Calculated properties

rhombohedral Si2 Te3 in #166 was studied in r2SCAN+rVV10, where its lowest optical phonon at the zone centre (negative if imaginary) equals 47.54 cm⁻¹. orthorhombic Al1 Si1 Sr1 Zn2 in #44 was studied in HSE06, where its lowest optical phonon at the zone centre (negative if imaginary) equals 103.5 cm⁻¹. GeTaSi2C3Sn in Cm was studied in HSE06, where its lowest optical phonon at the zone centre (negative if imaginary) equals 115.4 cm⁻¹. tetragonal Au1 Cu1 Sn1 in #139 was studied in PET-OMAD-S (machine-learned potential), where its lowest optical phonon at the zone centre (negative if imaginary) equals 34.24 cm⁻¹.